Calculated properties

Formula & Symmetry & Functional & Unit-cell volume [Å³] & Number of formula units Z \\
\hline
VFePbO$_{5}$ & C2/c & r²SCAN+U & 430.1 & 4 \\